r²SCAN+rVV10 predicts that BaFHgP (space group P4/nmm, tetragonal) has a net magnetic moment of 0.00 μB per formula unit.

r2SCAN gives K3InS3 (space group C2/m) a magnetic moment of 0.00 μB/formula unit.

r²SCAN+rVV10 predicts that La3N2 (space group C2/m, monoclinic) (remark: the magnetic order is undecided) has a net moment per formula unit of 1.3 μB.

r2SCAN predicts that FeH3O3 (space group R3c, rhombohedral) has a total spin moment of 0.00 μB/formula unit.

r2SCAN predicts that Ir2LiSn3 (space group P63/mmc, hexagonal) has a total spin moment per formula unit of 0.00 μB.

r2SCAN predicts that B18BeMg11O39 (space group P3m1, trigonal) has a net magnetic moment of 0.00 μB/formula unit.

r²SCAN+rVV10 predicts that MgCdGe2As4 (space group I-4) has a magnetic moment of 0.00 μB per formula unit.

r²SCAN+rVV10 predicts that Ba8Ge8H3 (space group Pm, monoclinic) has a net moment of 0.00 μB per formula unit.

r²SCAN+rVV10 gives VW4S8Cl2 (space group P3m1) a total spin moment of 0.00 μB/formula unit.

r2SCAN predicts that AuNi4 (space group C2/m, monoclinic) (remark: another spin order may be lower) has a total spin moment of 2.98 μB per formula unit.

vdW-DF-C09 predicts that FeHfKLaO6 (space group F-43m, cubic) (remark: another spin order may be lower) has a total spin moment of 2.0 μB/formula unit.

TM gives Mn3Mo (space group Immm, orthorhombic) (remark: another spin order may be lower) a net magnetic moment per formula unit of 3.53 μB.

r2SCAN predicts that rhombohedral BiFeO3 (space group R3c, rhombohedral) has a total spin moment of 0.00 μB per formula unit.

r²SCAN+D4 gives CuSiO3·H2O (space group R-3) (remark: in its own antiferromagnetic order) a total magnetic moment of 0.00 μB/formula unit.

PBE gives Th3P4-type Ce3S4 a total spin moment per formula unit of 3.95 μB.

r2SCAN predicts that B12Cr2V3 (space group R-3m, rhombohedral) has a total magnetic moment of 0.00 μB per formula unit.

r2SCAN predicts that C4CaMn4Tm3 (space group P-4m2, tetragonal) (remark: 4f moments left out) has a total magnetic moment per formula unit of 0.00 μB.

r²SCAN+U predicts that CrInO3 (space group R3c, rhombohedral) has a total magnetic moment of 3.0 μB/formula unit.

r2SCAN gives Rb3PdO2 (space group P41212) (remark: the magnetic order is undecided) a net moment of 1.00 μB per formula unit.

r2SCAN predicts that TiNi15Zn4 (space group P4/mmm) has a magnetic moment of 5.89 μB/formula unit.

r2SCAN predicts that KNa2Cu2AgP2 (space group P2/c) has a magnetic moment of 0.00 μB per formula unit.

HSE06 predicts that VNbO4 (space group C2/m) (remark: other calculations of this phase find no net moment) has a net moment of 2.00 μB per formula unit.

PBE gives Ba2O8SrV2 (space group P-3, trigonal) a magnetic moment of 0.00 μB/formula unit.

MS-B86bl gives CoCuMo2Nb2Ti2 (space group P-4m2, tetragonal) (remark: another spin order may be lower) a magnetic moment per formula unit of 1.08 μB.

TM gives Al3Co4Ta (space group I4/mmm, tetragonal) a magnetic moment of 2.16 μB per formula unit.

PBE gives FeO6Sb2V (space group R3, rhombohedral) (remark: not the ground state) a net magnetic moment of 5.56 μB per formula unit.

r²SCAN+rVV10 gives BrCaCl (space group Pbca, orthorhombic) a magnetic moment per formula unit of 0.00 μB.

r²SCAN+rVV10 predicts that CdPb2Sb2 (space group R-3m) has a net magnetic moment per formula unit of 0.00 μB.

HSE06+D3 predicts that PoSeTe2Zn4 (space group I-4, tetragonal) has a total spin moment of 0.00 μB/formula unit.

r2SCAN predicts that Fe3La3Mn2O12 (space group R3, rhombohedral) (remark: the magnetic order is undecided) has a net moment per formula unit of 0.00 μB.

PBEsol gives BaMoO8V2 (space group P-3m1, trigonal) (remark: another spin order may be lower) a net magnetic moment per formula unit of 1.68 μB.

rVV10 gives skutterudite LaOs4Sb12 a magnetic moment per formula unit of 0.00 μB.